## V3Ag4 (P6/mmm)
HISS results
unit-cell volume: 107.8 Å³
number of formula units Z: 1

## AgZn2GaO4 (Fmm2)
r2SCAN results
unit-cell volume (Z = 4): 405.0 Å³

## BaCd (Pm-3m)
PBE results
unit-cell volume (Z = 1): 79.94 Å³

## In2AlGaS6 (R3)
PET-MAD-S 1.6+D3(BJ) (machine-learned potential) results
unit-cell volume (hexagonal axes): 589.7 Å³
number of atoms in the cell: 30

## Ru5ZnAl7 (P-1)
r2SCAN results
unit-cell volume (Z = 2): 350.2 Å³

## ScZr8In (P21/m)
r2SCAN results
unit-cell volume (Z = 2): 463.8 Å³

## CuHgSeCl (Pbam)
r2SCAN results
unit-cell volume: 385.0 Å³
number of atoms in the cell: 16

## ScPdGe (P-62m)
PBE results
unit-cell volume (9 atoms): 156.7 Å³